Simulation summary

rhombohedral K₂MoGe₂ [R3̄] by r2SCAN → magnetic moment 0.00 μB per formula unit
orthorhombic RuCo₂NiIrAl₅ [Amm2] by LDA → magnetic moment 0.00 μB per formula unit
monoclinic Ga₃N₂ [Pm] by r2SCAN → magnetic moment 0.00 μB per formula unit
tetragonal Ca₂MgSnN [P4/mmm] by r2SCAN+rVV10 → magnetic moment 0.00 μB per formula unit
hexagonal NaGeP [P6₃mc] by PBE → magnetic moment 0.00 μB per formula unit
cubic YMnF₆ [Fm3̄m] by r2SCAN (remark: another spin order may be lower) → magnetic moment 4.0 μB per formula unit
arsenolite (arsenic trioxide) [Fd3̄m] by r2SCAN+rVV10 → magnetic moment 0.00 μB per formula unit
orthorhombic CaCuMgVSe₄ [Pnma] by r2SCAN (remark: the magnetic order is undecided) → magnetic moment 2.0 μB per formula unit
tetragonal TaFeRh₂ [P4/mmm] by HISS (remark: doubtful: it relaxed to a cell whose proportions differ from the given one's by over 8%) → magnetic moment 2.92 μB per formula unit
tetragonal FeRh₅Ga₄ [P4/mmm] by r2SCAN+rVV10 (remark: other calculations of this phase find no net moment) → magnetic moment 4.29 μB per formula unit
rhombohedral Sn₂O₃ (tin sesquioxide) [R3̄] by r2SCAN+rVV10 → magnetic moment 0.00 μB per formula unit
orthorhombic Sc₃Se [Cmcm] by r2SCAN (remark: the magnetic order is undecided) → magnetic moment 0.00 μB per formula unit
orthorhombic LiCo₃Ni₄Si₁₄ [Immm] by r2SCAN → magnetic moment 0.00 μB per formula unit
hexagonal CaGaAlAs₂ [P6₃mc] by r2SCAN+rVV10 → magnetic moment 0.00 μB per formula unit
tetragonal LiRh₄InGa₄ [P4/m] by r2SCAN+rVV10 → magnetic moment 0.00 μB per formula unit
MgSiN2 [R-3m] by r2SCAN → magnetic moment 0.00 μB per formula unit